Calculated properties

| Formula | Symmetry | Functional | Remark | Magnetic moment [μB/formula unit] |
|---|---|---|---|---|
| dellaite (Ca6Si3O11(OH)2) | - | r2SCAN | - | 0.00 |
| Na2Yb2B2TeO10 | P21/c, #14 | r2SCAN | - | 0.00 |
| Mg3FeO4 | Pm-3m | PBEsol | other calculations of this phase find no net moment | 3.9 |
| MoGa5 | I4/mcm, #140 | r2SCAN | - | 0.00 |
| Gd3BiTi4O14 | P21, #4 | r2SCAN+U | the magnetic order is undecided | 7.00 |
| CsIr2SbAs | I4mm, #107 | r2SCAN | - | 0.00 |
| Zr(SeO3)2 | R-3, #148 | r2SCAN+rVV10 | - | 0.00 |
| MnPdRhS4 | Imma, #74 | r2SCAN | - | 2.6 |
| Rh2AgCu3 | P4/mmm, #123 | PBEsol | another spin order may be lower | 0.80 |
| NiAs-type CrAs | - | LDA | other calculations of this phase find no net moment | 2.11 |
| Ca3Lu4O9 | C2/m, #12 | r2SCAN | - | 0.00 |
| Lu3As2Te | P-3m1, #164 | r2SCAN+rVV10 | - | 0.00 |
| Nb5Rh3O | P63/mcm, #193 | r2SCAN | - | 0.00 |
| Mn2CrTiS6 | R3 | HSE06 | not the ground state | 12.0 |
| Ga6W11Te5Se6S17 | P3, #143 | r2SCAN+rVV10 | - | 0.00 |
| TlScTe2 | P63/mmc, #194 | r2SCAN+rVV10 | - | 0.00 |